DFT results

YRh$_{2}$Pt$_{3}$ (#65) / r2SCAN / ħω_p 5.07 eV / √⟨v_F²⟩ 5.06 ×10⁵ m/s / interconnect figure of merit ρλ 10.6 ×10⁻¹⁶ Ω m² / lowest Drude plasma frequency 4.54 eV / maximum Drude plasma frequency 5.71 eV / ρλ along the most favorable axis 8.35 ×10⁻¹⁶ Ω m²
Mg2Ni (I4/mcm) / r2SCAN / ħω_p 4.08 eV / √⟨v_F²⟩ 5.63 ×10⁵ m/s / interconnect figure of merit ρλ 18.0 ×10⁻¹⁶ Ω m² / lowest Drude plasma frequency 3.24 eV / maximum Drude plasma frequency 4.44 eV / ρλ along the most favorable axis 15.4 ×10⁻¹⁶ Ω m²
Pd$_{3}$Au$_{4}$Zn$_{2}$ (#12) / r2SCAN / ħω_p 5.72 eV / √⟨v_F²⟩ 8.28 ×10⁵ m/s / interconnect figure of merit ρλ 12.9 ×10⁻¹⁶ Ω m² / lowest Drude plasma frequency 4.85 eV / maximum Drude plasma frequency 6.61 eV / ρλ along the most favorable axis 9.44 ×10⁻¹⁶ Ω m²
RuRh3 (Pm-3m) / r2SCAN / ħω_p 8.90 eV / √⟨v_F²⟩ 6.03 ×10⁵ m/s / interconnect figure of merit ρλ 3.93 ×10⁻¹⁶ Ω m²
Ag2In8Sn3 (C2/m) / r2SCAN / ħω_p 4.54 eV / √⟨v_F²⟩ 7.59 ×10⁵ m/s / interconnect figure of merit ρλ 19.4 ×10⁻¹⁶ Ω m² / lowest Drude plasma frequency 4.18 eV / maximum Drude plasma frequency 5.02 eV / ρλ along the most favorable axis 17.3 ×10⁻¹⁶ Ω m²
Sc$_{3}$Bi$_{2}$ (#83) / r2SCAN+rVV10 / ħω_p 1.56 eV / √⟨v_F²⟩ 1.81 ×10⁵ m/s / interconnect figure of merit ρλ 42.2 ×10⁻¹⁶ Ω m² / lowest Drude plasma frequency 1.24 eV / maximum Drude plasma frequency 2.05 eV / ρλ along the most favorable axis 25.8 ×10⁻¹⁶ Ω m²
La$_{2}$MgRh$_{4}$Bi$_{3}$ (#115) / r2SCAN / ħω_p 2.80 eV / √⟨v_F²⟩ 3.61 ×10⁵ m/s / interconnect figure of merit ρλ 24.9 ×10⁻¹⁶ Ω m² / lowest Drude plasma frequency 2.24 eV / maximum Drude plasma frequency 3.04 eV / ρλ along the most favorable axis 21.5 ×10⁻¹⁶ Ω m²
AuZn6Ga12 (R-3) / r2SCAN / ħω_p 5.15 eV / √⟨v_F²⟩ 8.10 ×10⁵ m/s / interconnect figure of merit ρλ 16.1 ×10⁻¹⁶ Ω m² / lowest Drude plasma frequency 4.99 eV / maximum Drude plasma frequency 5.43 eV / ρλ along the most favorable axis 14.8 ×10⁻¹⁶ Ω m²
Co5In (Cmmm) / r2SCAN / ħω_p 6.42 eV / √⟨v_F²⟩ 4.88 ×10⁵ m/s / interconnect figure of merit ρλ 8.86 ×10⁻¹⁶ Ω m² / lowest Drude plasma frequency 5.78 eV / maximum Drude plasma frequency 6.74 eV / ρλ along the most favorable axis 7.74 ×10⁻¹⁶ Ω m²
Y$_{2}$Pt$_{5}$Ga$_{4}$ (#69) / r2SCAN / ħω_p 4.05 eV / √⟨v_F²⟩ 5.39 ×10⁵ m/s / interconnect figure of merit ρλ 17.5 ×10⁻¹⁶ Ω m² / lowest Drude plasma frequency 2.51 eV / maximum Drude plasma frequency 5.98 eV / ρλ along the most favorable axis 8.98 ×10⁻¹⁶ Ω m²
Ni$_{2}$HfSi (#194) / r2SCAN / ħω_p 3.76 eV / √⟨v_F²⟩ 3.25 ×10⁵ m/s / interconnect figure of merit ρλ 14.1 ×10⁻¹⁶ Ω m² / lowest Drude plasma frequency 2.42 eV / maximum Drude plasma frequency 4.27 eV / ρλ along the most favorable axis 12.0 ×10⁻¹⁶ Ω m²
Rb5CeO4 (Cmmm) / r2SCAN+rVV10 / ħω_p 1.18 eV / √⟨v_F²⟩ 4.10 ×10⁵ m/s / interconnect figure of merit ρλ 146 ×10⁻¹⁶ Ω m² / lowest Drude plasma frequency 0.29 eV / maximum Drude plasma frequency 1.97 eV / ρλ along the most favorable axis 52.3 ×10⁻¹⁶ Ω m²
YMg$_{9}$Pd$_{3}$ (#12) / r2SCAN / ħω_p 3.99 eV / √⟨v_F²⟩ 5.09 ×10⁵ m/s / interconnect figure of merit ρλ 17.5 ×10⁻¹⁶ Ω m² / lowest Drude plasma frequency 3.73 eV / maximum Drude plasma frequency 4.35 eV / ρλ along the most favorable axis 15.7 ×10⁻¹⁶ Ω m²
Sc3MoB7 (Cmcm) / r2SCAN / ħω_p 1.79 eV / √⟨v_F²⟩ 3.05 ×10⁵ m/s / interconnect figure of merit ρλ 50.8 ×10⁻¹⁶ Ω m² / lowest Drude plasma frequency 1.51 eV / maximum Drude plasma frequency 2.13 eV / ρλ along the most favorable axis 37.7 ×10⁻¹⁶ Ω m²
SrPt$_{2}$AlSi (#119) / r2SCAN / ħω_p 5.62 eV / √⟨v_F²⟩ 7.24 ×10⁵ m/s / interconnect figure of merit ρλ 11.8 ×10⁻¹⁶ Ω m² / lowest Drude plasma frequency 3.28 eV / maximum Drude plasma frequency 6.49 eV / ρλ along the most favorable axis 8.88 ×10⁻¹⁶ Ω m²
TiMn$_{5}$Al$_{4}$ (#123) / r2SCAN / ħω_p 4.77 eV / √⟨v_F²⟩ 4.98 ×10⁵ m/s / interconnect figure of merit ρλ 12.3 ×10⁻¹⁶ Ω m² / lowest Drude plasma frequency 3.66 eV / maximum Drude plasma frequency 5.24 eV / ρλ along the most favorable axis 9.84 ×10⁻¹⁶ Ω m²
Sc$_{6}$C$_{2}$SeS$_{3}$ (#12) / r2SCAN / ħω_p 3.18 eV / √⟨v_F²⟩ 4.44 ×10⁵ m/s / interconnect figure of merit ρλ 22.7 ×10⁻¹⁶ Ω m² / lowest Drude plasma frequency 2.66 eV / maximum Drude plasma frequency 3.73 eV / ρλ along the most favorable axis 17.1 ×10⁻¹⁶ Ω m²
SrRuN$_{3}$ (#10) / r2SCAN / ħω_p 2.68 eV / √⟨v_F²⟩ 3.40 ×10⁵ m/s / interconnect figure of merit ρλ 26.9 ×10⁻¹⁶ Ω m² / lowest Drude plasma frequency 1.41 eV / maximum Drude plasma frequency 3.92 eV / ρλ along the most favorable axis 14.0 ×10⁻¹⁶ Ω m²
SrY$_{6}$Te$_{8}$ (#225) / r2SCAN+rVV10 / ħω_p 3.75 eV / √⟨v_F²⟩ 7.08 ×10⁵ m/s / interconnect figure of merit ρλ 26.6 ×10⁻¹⁶ Ω m²
LaMg$_{2}$Ge$_{2}$ (#123) / r2SCAN / ħω_p 3.88 eV / √⟨v_F²⟩ 6.47 ×10⁵ m/s / interconnect figure of merit ρλ 22.4 ×10⁻¹⁶ Ω m² / lowest Drude plasma frequency 3.07 eV / maximum Drude plasma frequency 4.22 eV / ρλ along the most favorable axis 18.8 ×10⁻¹⁶ Ω m²
Sc3AgZn8 (P3m1) / r2SCAN / ħω_p 2.83 eV / √⟨v_F²⟩ 2.93 ×10⁵ m/s / interconnect figure of merit ρλ 19.5 ×10⁻¹⁶ Ω m² / lowest Drude plasma frequency 2.32 eV / maximum Drude plasma frequency 3.06 eV / ρλ along the most favorable axis 17.2 ×10⁻¹⁶ Ω m²
Ba3Au4In4 (Immm) / r2SCAN / ħω_p 3.30 eV / √⟨v_F²⟩ 5.44 ×10⁵ m/s / interconnect figure of merit ρλ 26.8 ×10⁻¹⁶ Ω m² / lowest Drude plasma frequency 3.23 eV / maximum Drude plasma frequency 3.41 eV / ρλ along the most favorable axis 24.8 ×10⁻¹⁶ Ω m²
Cu2NiGeTe4 (I-42m) / r2SCAN+rVV10 / ħω_p 2.58 eV / √⟨v_F²⟩ 3.46 ×10⁵ m/s / interconnect figure of merit ρλ 28.3 ×10⁻¹⁶ Ω m² / lowest Drude plasma frequency 2.43 eV / maximum Drude plasma frequency 2.66 eV / ρλ along the most favorable axis 26.8 ×10⁻¹⁶ Ω m²
NbRhPtCu (#119) / r2SCAN / ħω_p 5.19 eV / √⟨v_F²⟩ 6.03 ×10⁵ m/s / interconnect figure of merit ρλ 11.3 ×10⁻¹⁶ Ω m² / lowest Drude plasma frequency 4.65 eV / maximum Drude plasma frequency 6.12 eV / ρλ along the most favorable axis 8.05 ×10⁻¹⁶ Ω m²